According to DFT (r2SCAN), KNO₃ in #160 has a frequency of the most intense Raman mode of 138 cm^-1, a strongest Raman peak area as % of total spectral area of 57, a Raman scattering efficiency S of the strongest mode of 150 ×10⁻⁹ per cm per sr, a total Raman scattering efficiency S of 260 ×10⁻⁹ per cm per sr and an isotropic average of the electronic dielectric tensor of 2.17.
At the r²SCAN+rVV10 level, amorphous Sb10Te90 (remark: a learned potential made the glass) shows a harmonic lattice specific heat CV at 500 K of 0.195 J/(g K) and a harmonic lattice specific heat CV at 600 K of 0.195 J/(g K).
At the r²SCAN with spin–orbit coupling level, holes in orthorhombic YF3 in Pnma (remark: The holes are so heavy that they may hop rather than move in bands, which the calculation assumes) shows a 600 K Seebeck coefficient when doped to 1e+18 carriers per cubic centimeter of 886 μV K⁻¹, a 600 K Seebeck coefficient when doped to 1e+19 carriers per cubic centimeter of 687 μV K⁻¹, a 600 K Seebeck coefficient when doped to 1e+20 carriers per cubic centimeter of 489 μV K⁻¹ and a 600 K Seebeck coefficient when doped to 1e+21 carriers per cubic centimeter of 290 μV K⁻¹.
According to DFT (r2SCAN), Zr4AuC2 in Cmcm has a calculated band gap in the presence of spin-orbit coupling of 0.00 eV.
According to DFT (r2SCAN), TbTaO₄ in #15 has a mean Tb Bader volume of 13.1 Å3, a mean Ta Bader volume of 9.6 Å3 and a mean O Bader volume of 12.9 Å3.
At the DFT (r2SCAN) level, CuInHfS3 in P21/m shows a mean Bader charge on copper atoms of 0.44 e, a mean Bader charge on indium atoms of 0.74 e, a mean Bader charge on hafnium atoms of 2.20 e and a mean Bader charge on sulfur atoms of -1.13 e.
According to r²SCAN+rVV10, the Cu(001)/La₂O₃(0001) interface (remark: this method failed a lab check: a work of adhesion's change between two substrates) has an interface separation energy of 1.03 J/m^2, an adhesion work (no more than twice the surface energy of the metal) of 1.03 J/m^2 and a contact angle θ of 119 deg.
According to DFT (r2SCAN), CaIr2Al2 in P4/mbm has an interband contribution to ε2 at 3 eV of 9.7 and an interband contribution to ε2 at 5 eV of 8.8.
At the DFT (PBEsol) level, Cs₂SnCl₄Br₂ in #139 (remark: without LO-TO splitting) shows a maximum zone-center phonon frequency (no LO-TO splitting) of 285 cm^-1.
According to DFT (r2SCAN), LiRaBS₃ in #14 has an E_hull of 0.0 meV per atom, an E_coh of 4.48 eV/atom, a ρ of 4.14 g/cm^3 and a DFT+SOC formation energy of -1.467 eV/atom.
According to PBEsol+D3(BJ), PbCl₄ in #121 (at 1.5 GPa) has a softest optical mode frequency at q = 0 (negative if unstable) of 49.59 cm^-1.
According to DFT (r2SCAN), La₂Pd₄Al₅ in #69 has a modulus of rigidity of 49 GPa and a modulus of elasticity of 126 GPa.